{"formula": "K₃Er₂YS₆", "sg": "C2/m, #12", "xc": "r2SCAN+rVV10 shifted to the HSE06 gap", "RI (λ = 589 nm, ⊥ ab plane)": 2.16, "real part of the refractive index for E ∥ a at 589 nm": 2.28, "refractive index n_b at 589 nm": 2.28}
{"formula": "Mn₇V₅O₁₆", "sg": "P2₁/c, #14", "xc": "r2SCAN+U shifted to the HSE06 gap", "refractive index n_b at 589 nm": 2.40, "index of refraction at 589 nm along a principal axis tilted 20° from a": 2.69, "principal index of refraction at λ = 589 nm with vibration direction 53° from c": 2.68}
{"formula": "MgCo₃FeO₈", "sg": "C2/m, #12", "xc": "r2SCAN+U shifted to the HSE06 gap", "RI (λ = 589 nm, ⊥ ab plane)": 2.26, "real part of the refractive index for E ∥ a at 589 nm": 2.86, "refractive index n_b at 589 nm": 2.91}
{"formula": "Ba₂BiOsO₆", "sg": "R3̄, #148", "xc": "r2SCAN shifted to the HSE06 gap", "refractive index perpendicular to the c axis at 589 nm": 2.60, "index of refraction for c-polarized light (589 nm)": 2.59}
{"formula": "C12H28BrN", "sg": "I-4", "xc": "r2SCAN+rVV10 shifted to the HSE06 gap", "refractive index perpendicular to the c axis at 589 nm": 1.62, "index of refraction for c-polarized light (589 nm)": 1.61}
{"formula": "Na₂CaNpF₈", "sg": "I4̄m2, #119", "xc": "r2SCAN shifted to the HSE06 gap", "refractive index perpendicular to the c axis at 589 nm": 1.49, "index of refraction for c-polarized light (589 nm)": 1.50}
{"formula": "Li2Bi(CO3)(PO4)", "sg": "P21", "xc": "r2SCAN shifted to the HSE06 gap", "refractive index (589 nm, nearly ⊥ bc plane)": 1.76, "refractive index n_b at 589 nm": 1.77, "principal index of refraction at λ = 589 nm with vibration direction 9° from c": 1.86}
{"formula": "Cs₂La₄Cu₄S₉", "sg": "C2/m, #12", "xc": "r2SCAN+rVV10 shifted to the HSE06 gap", "index of refraction at 589 nm along a principal axis tilted 28° from a": 2.61, "refractive index n_b at 589 nm": 2.69, "principal index of refraction at λ = 589 nm with vibration direction 45° from c": 2.75}
{"formula": "Cs₃SnPS₇", "sg": "P1̄, #2", "xc": "r2SCAN+rVV10 shifted to the HSE06 gap", "index of refraction at 589 nm along a principal axis tilted 13° from a": 2.06, "principal index of refraction at λ = 589 nm with vibration direction 41° from c": 2.12, "principal index of refraction at λ = 589 nm with vibration direction 50° from c": 2.27}
{"formula": "Mn₂Fe₃W(PO₄)₆", "sg": "R3, #146", "xc": "r2SCAN+U shifted to the HSE06 gap", "refractive index perpendicular to the c axis at 589 nm": 1.94, "index of refraction for c-polarized light (589 nm)": 2.09}
{"formula": "Na₂SrCeS₄", "sg": "P2/m, #10", "xc": "r2SCAN shifted to the HSE06 gap", "index of refraction at 589 nm along a principal axis tilted 44° from a": 2.29, "refractive index n_b at 589 nm": 2.52, "principal index of refraction at λ = 589 nm with vibration direction 24° from c": 2.59}
{"formula": "C₁₄H₁₈Fe", "sg": "P1̄, #2", "xc": "r2SCAN+rVV10 shifted to the HSE06 gap", "589 nm refractive index along an indicatrix axis inclined at 8° to b": 1.78, "refractive index at 589 nm nearly normal to the ab plane": 1.89, "refractive index (589 nm, nearly ⊥ bc plane)": 1.92}
{"formula": "Y₃Mg₂VS₈", "sg": "R3̄m, #166", "xc": "r2SCAN shifted to the HSE06 gap", "refractive index perpendicular to the c axis at 589 nm": 2.35, "index of refraction for c-polarized light (589 nm)": 2.42}
{"formula": "Li₂SrSnSe₄", "sg": "I4̄2m, #121", "xc": "r2SCAN+rVV10 shifted to the HSE06 gap", "refractive index perpendicular to the c axis at 589 nm": 2.55, "index of refraction for c-polarized light (589 nm)": 2.46}
{"formula": "NaBaSb", "sg": "P6̄2m, #189", "xc": "r2SCAN+rVV10 shifted to the HSE06 gap", "refractive index perpendicular to the c axis at 589 nm": 3.80, "index of refraction for c-polarized light (589 nm)": 3.37}
{"formula": "Li₃Tl₃MgCl₈", "sg": "R3̄m, #166", "xc": "r2SCAN+rVV10 shifted to the HSE06 gap", "refractive index perpendicular to the c axis at 589 nm": 1.95, "index of refraction for c-polarized light (589 nm)": 2.05}